With r2SCAN with the gap of HSE06, with independent particles, we obtain for orthorhombic Cd2SnO4 an optical constant k of the film at 193 nm of 0.50 and a film n at 193 nm of 2.18.
Calculations on rhombohedral Sr2FePdO6 (R-3) with r2SCAN, with independent particles yield an optical constant k of the film at 193 nm of 0.51 and a film n at 193 nm of 1.16.
With r2SCAN, with independent particles, we obtain for orthorhombic Tb2AlGe3 (Pnma) an optical constant k of the film at 193 nm of 2.38 and a film n at 193 nm of 1.20.